Compound & Symmetry & Case & Theory & Remark & Result & lab value \\
\hline
B2 Mg3 O8 Pt1 & No. 12 & - & r2SCAN & - & mean on site force constant (Mg) 167 N/m; mean on site force constant (Pt) 740 N/m; mean on site force constant (B) 622 N/m; mean on site force constant (O) 329 N/m & - \\
ordered Mg$_{0.8}$Cd$_{0.2}$S & No. 119 & hole transport & HSE06 with spin–orbit coupling & - & Seebeck coefficient at 600 K (doping 1e+18 per cm³) 734 μV/K; Seebeck coefficient at 600 K (doping 1e+19 per cm³) 536 μV/K; Seebeck coefficient at 600 K (doping 1e+20 per cm³) 338 μV/K; Seebeck coefficient at 600 K (doping 1e+21 per cm³) 144 μV/K & - \\
Al2 O15 Ti7 & No. 12 & (100) face, top layer O, then TiO & r2SCAN & - & work function 3.9 eV & - \\
Co6 P4 Zn1 & No. 187 & - & r2SCAN & - & bulk modulus 219 GPa & - \\
B8 Co2 Mg1 Ti1 & No. 38 & - & r2SCAN & - & bulk modulus 235 GPa & - \\
Li2MgSiS4 & Pmn21 & - & HSE06 & - & calculated band gap 4.5 eV & - \\
Al2 Eu1 Ga2 & No. 139 & - & PBEsol & - & current weighted mean free path at 300 K 11 nm & - \\
Ba2 Pd4 Sb3 Sn1 & No. 115 & - & r2SCAN & - & resistivity times mean free path along worst axis 39.6 ×10⁻¹⁶ Ω m² & - \\
Ca(OH)Cl (calcium hydroxychloride) & No. 186 & $\mathrm{H_{i}}$ & HSE06 & - & transition level above valence band (+1/-1) 4.17 eV; transition level below conduction band (+1/-1) 2.73 eV & - \\
O4 Sb1 Sc1 & No. 65 & -1% biaxial strain parallel to (010) & PBEsol on HSE06 bands with spin–orbit coupling & - & electron mobility at 300 K (mean over directions) 203.4 cm²/(V s); electron mobility at 300 K (in the strained plane, on average) 240.8 cm²/(V s); electron mobility at 300 K (normal to the strained plane) 128.6 cm²/(V s) & - \\
wurtzite-derived zinc silicon nitride & - & - & r2SCAN & - & lattice thermal conductivity along a at 300 K by the Boltzmann equation in r2SCAN 50.80 W/(m K); lattice thermal conductivity along b at 300 K by the Boltzmann equation in r2SCAN 52.64 W/(m K); lattice thermal conductivity along c at 300 K by the Boltzmann equation in r2SCAN 59.99 W/(m K); free path beyond which half of the heat is carried at 300 K by the Boltzmann equation in r2SCAN 712.3 nm; mean lattice thermal conductivity with one isotope of each element at 300 K by the Boltzmann equation in r2SCAN 56.33 W/(m K); share of the heat-carrying phonons' scattering that is by four-phonon collisions at 300 K by the Boltzmann equation in r2SCAN 3.4 % & - \\
AgC$_{4}$N$_{3}$ (silver tricyanomethanide) & No. 46 & (010) plane strained biaxially by +1.6%, remaining dimensions unchanged & rev-vdW-DF2 & - & calculated smallest direct gap 3.425 eV & - \\
Al1 Cs1 H8 N4 & No. 85 & - & r²SCAN+rVV10 & - & vibrational free energy (50 K) 205 meV/atom; vibrational free energy (100 K) 203 meV/atom; vibrational free energy (200 K) 194 meV/atom; vibrational free energy (298 K) 181 meV/atom; vibrational free energy (600 K) 116 meV/atom; vibrational free energy (1000 K) -11 meV/atom & - \\
zinc-blende ZnS & - & S-vacancy-assisted migration of S-site Cl, charge state +3 & RPA+ on HSE06's orbitals & The guest and the vacancy have formal charges of one sign, so they may repel, and be kept together only by the definition; this method missed its lab check & migration barrier (in all three dimensions) 1.49 eV & - \\
fergusonite LaNbO4 & C2/c & - & PBEsol & - & density 6.03 g/cm³; energy above competing phases -71 meV/atom & density = 5.906 g/cm³ (monoclinic, powder, X-ray density, XRD unit cell) \\
RaWF6 & C2/m & - & r²SCAN+U & - & site moments (W) 0.93 μB & - \\
Ca2Rh5AgB2 & P4/mbm & - & r2SCAN & - & calculated band gap 0.0 eV & - \\
Co1 Ir1 Ni2 Rh1 & No. 11 & 193Ir Mössbauer spectrum & r2SCAN & - & isomer shift against Ir metal (Ir) 0.68 mm/s & - \\
Fe1 In1 O6 Zn3 & No. 160 & - & PBEsol & not the ground state & density of states within about 0.4 eV of the Fermi level 0.255 states/eV per atom; spin polarisation near the Fermi level -67.07 %; largest spin moment on one atom 2.328 μB & - \\
Cu4 Ge3 La2 Pd1 & No. 115 & - & r2SCAN & - & mean Bader basin volume (La) 21.3 Å³; mean Bader basin volume (Pd) 19.6 Å³; mean Bader basin volume (Cu) 14.7 Å³; mean Bader basin volume (Ge) 19.9 Å³ & - \\
Al7NP6 & I-4m2 & - & PBEsol & - & bulk modulus 95 GPa & - \\
AlInP$_{2}$(112) [zincblende (110)] on a Li$_{2}$S(110) substrate & - & - & r²SCAN+rVV10 with HSE06 band edges & - & valence offset (film less substrate) 1.63 eV; conduction offset (film less substrate) -0.506 eV & - \\
Sb3 Tm5 & No. 62 & - & r²SCAN+rVV10 & - & permittivity at 633 nm (ε1) 3.7; permittivity at 633 nm (ε2) 11 & - \\
LaLuAl2O6 & P4/mmm & - & SevenNet-l3i5 (machine-learned potential) & - & lowest optical phonon at the zone centre (negative if imaginary) -198.8 cm⁻¹ & - \\